With DFT-r2SCAN, we obtain for Os3 Re1 Sc2 Ta1 Zr1 (Pmm2) a unit-cell volume (Z = 1) of 132.7 Å³.

With MACE-MPA-0 (machine-learned potential), we obtain for alpha-TiAu a unit-cell volume of 67.37 Å³ and a number of formula units Z of 2.

Calculations on NbNiB4 (Cmmm) with DFT-PBEsol yield a unit-cell volume (Z = 4) of 199.8 Å³.

With DFT-PBE, we obtain for Au3 Pd1 (C2/m) a unit-cell volume (16 atoms) of 275.8 Å³ and a volume per atom of 17.24 Å³.

Calculations on Hg2 S3 Se1 Si1 (P1) with DFT-r2SCAN yield a unit-cell volume of 169.2 Å³, a number of formula units Z of 1 and a volume per atom of 24.17 Å³.

Calculations on In3 Ir1 La4 (Pmm2) with DFT-PBEsol yield a unit-cell volume of 232.9 Å³ and a number of formula units Z of 1.

Calculations on CoPt4Ni2Cu (P4mm) with DFT-HSE06 (remark: doubtful) yield a unit-cell volume (Z = 1) of 109.8 Å³.

Calculations on Rb (Im-3m) with PET-OMat-S (machine-learned potential) yield a unit-cell volume (2 atoms) of 180.8 Å³.

Calculations on Os1 Sb1 Ta1 (F-43m) with DFT-PBEsol yield a unit-cell volume (Z = 4) of 234.4 Å³.

Calculations on Cl1 H3 Si1 (Cmc21) with rVV10 yield a unit-cell volume (Z = 4) of 297.3 Å³ and a volume per atom of 14.86 Å³.

Calculations on Mg1 O6 V2 Zn1 (Cm) with r2SCAN+U yield a unit-cell volume of 262.2 Å³, a number of formula units Z of 2 and a volume per atom of 13.11 Å³.

Calculations on Al1 As1 In1 Sb1 (Pmm2) with DFT-PBEsol yield a unit-cell volume of 90.54 Å³ and a number of formula units Z of 1.

With DFT-r2SCAN, we obtain for Ga6 La1 Mn1 (P4/mmm) a unit-cell volume (8 atoms) of 151.7 Å³ and a volume per atom of 18.96 Å³.

With r2SCAN+rVV10, we obtain for Cs2 Mg1 O6 Te2 (C2) a unit-cell volume of 528.0 Å³ and a number of formula units Z of 2.

With r2SCAN+rVV10, we obtain for Li1 O4 Si1 Tm1 (Pnma) a unit-cell volume (Z = 4) of 321.4 Å³ and a volume per atom of 11.48 Å³.

With SevenNet-l3i5 (machine-learned potential), we obtain for Al1 In1 O3 (R3) a unit-cell volume (hexagonal axes, 30 atoms) of 335.3 Å³.

With MEAM (force field), we obtain for Co1 Ni3 (I4/mmm) a unit-cell volume of 87.92 Å³ and a number of formula units Z of 2.

With DFT-r2SCAN, we obtain for Ga2 Li1 (I4/mmm) a unit-cell volume (Z = 4) of 211.4 Å³ and a volume per atom of 17.62 Å³.

With DFT-r2SCAN, we obtain for Ag1 Au2 Hf1 (Pmmn) a unit-cell volume of 143.7 Å³ and a number of atoms in the cell of 8.

Calculations on Nb3Pd2Al3 (P-62m) with DFT-PBEsol yield a unit-cell volume of 132.6 Å³ and a number of atoms in the cell of 8.

Calculations on BiCuBr (R-3m) with r2SCAN+rVV10 yield a unit-cell volume (hexagonal axes) of 499.9 Å³, a number of atoms in the cell of 18 and a volume per atom of 27.77 Å³.

Calculations on Sn3PbSeS3 (Pm-3m) with DFT-r2SCAN yield a unit-cell volume of 206.0 Å³ and a number of atoms in the cell of 8.

Calculations on Ca1 O6 Ru2 (P-31m) with DFT-r2SCAN yield a unit-cell volume of 113.9 Å³ and a number of formula units Z of 1.

With DFT-r2SCAN, we obtain for ZrNbO4 (I41md) a unit-cell volume of 297.6 Å³ and a number of formula units Z of 4.

With DFT-r2SCAN, we obtain for Al7 Ni1 O32 Ru8 (P-1) a unit-cell volume (Z = 1) of 470.4 Å³.

With DFT-PBE, we obtain for Ge2 Mg3 Mn1 Y3 (P-62m) a unit-cell volume of 199.7 Å³, a number of formula units Z of 1 and a volume per atom of 22.19 Å³.

Calculations on Ba1 Ge2 Pt1 (R-3m) with MACE-MPA-0 (machine-learned potential) yield a unit-cell volume (hexagonal axes, Z = 3) of 291.1 Å³ and a volume per atom of 24.26 Å³.

Calculations on La2 O3 (P-4m2) with DFT-PBEsol yield a unit-cell volume (Z = 1) of 90.64 Å³ and a volume per atom of 18.13 Å³.

Calculations on Cs1 H1 (Pm-3m) with DFT-r2SCAN yield a unit-cell volume (2 atoms) of 55.65 Å³.

With DFT-r2SCAN, we obtain for Al2 O6 Si1 Zn1 (P4/mmm) a unit-cell volume of 95.36 Å³, a number of formula units Z of 1 and a volume per atom of 9.536 Å³.

With DFT-r2SCAN, we obtain for Al12 Mg16 Tm1 (I-43m) a unit-cell volume of 1140 Å³, a number of atoms in the cell of 58 and a volume per atom of 19.65 Å³.

Calculations on Co3 Cu1 Ni4 (P4/mmm) with EAM (force field) yield a unit-cell volume of 88.86 Å³, a number of formula units Z of 1 and a volume per atom of 11.11 Å³.